In<sub>3</sub>GaO<sub>6</sub> (indium gallium oxide) [R3, #146] / r²SCAN+rVV10 / magnetization M 0.00 μB/atom
BiFe<sub>2</sub>F<sub>9</sub> (bismuth iron fluoride) [P321, #150], on the lattice of BiCo2F9 / GGA-PBEsol / magnetization M 0.83 μB/atom
RhPdSb (rhodium palladium antimonide) [P4/nmm, #129] / r²SCAN / mean atomic volume 17.6 A^3/atom
La-Ag-Ga compound La<sub>2</sub>AgGa [P4/mmm, #123] / r²SCAN / ρλ product along the least favorable axis 24.5 ×10⁻¹⁶ Ω m² / current spin polarization -21 %
TaV<sub>2</sub>B<sub>6</sub> (tantalum vanadium boride) [P6/mmm, #191] / r²SCAN / average Bader volume of Ta 10.8 Å3 / average Bader volume of V 8.3 Å3 / average Bader volume of B 7.9 Å3
BaSi(PO<sub>4</sub>)<sub>2</sub> [C2/m, #12], vacant O site (VO), site 4i at 0.32 0 0.88, in the growth that favours it most / r²SCAN with HSE06 band edges (remark: further charges may be stable) / ΔE<sub>f</sub>(q = +2) with the Fermi energy at the VBM -3.63 eV / ΔE<sub>f</sub>(q = +1) with the Fermi energy at the VBM -0.68 eV / ΔE<sub>f</sub>(q = -1) with the Fermi energy at the VBM 8.44 eV / ΔE<sub>f</sub>(q = -2) with the Fermi energy at the VBM 15.22 eV / ΔE<sub>f</sub>(q = -3) with the Fermi energy at the VBM 22.97 eV / ΔE<sub>f</sub>(q = -4) with the Fermi energy at the VBM 30.81 eV
Ba<sub>2</sub>ZnBiP (barium zinc bismuth phosphide) [P2<sub>1</sub>/m, #11], p-type conduction / HSE06 + SOC / thermopower at 900 K for a doping level of 1e+18 cm⁻³ 255 uV/K / thermopower at 900 K for a doping level of 1e+19 cm⁻³ 306 uV/K / thermopower at 900 K for a doping level of 1e+20 cm⁻³ 148 uV/K
Na<sub>3</sub>Sc<sub>3</sub>ZrTe<sub>8</sub> (sodium scandium zirconium telluride) [R-3m, #166] / r²SCAN+rVV10 / heat of formation -1.33 eV atom⁻¹
K3GaO3 [C2/m] / r²SCAN / stiffness matrix element C<sub>44</sub> 17.0 GPa / stiffness matrix element C<sub>55</sub> 31.2 GPa / stiffness matrix element C<sub>66</sub> 14.2 GPa / stiffness matrix element C<sub>15</sub> -3.6 GPa / stiffness matrix element C<sub>25</sub> -0.9 GPa / stiffness matrix element C<sub>35</sub> 4.4 GPa
Gd-Cu-Ga compound GdCuGa<sub>3</sub> [I4mm, #107] / r²SCAN / average Bader volume of Gd 18.4 Å3 / average Bader volume of Cu 16.3 Å3 / average Bader volume of Ga 18.1 Å3
ilmenite CdSnO<sub>3</sub> [R-3, #148], +1.5% uniaxial strain along [11-20] / GGA-PBEsol (remark: doubtful) / mean high-frequency relative permittivity 5.046 / static refractive index n(0) averaged over directions 2.246
SrZnF4 [I41/a], interstitial H, in the growth that favours it most / r²SCAN with HSE06 band edges / formation energy for E<sub>F</sub> in the middle of the band gap 0.42 eV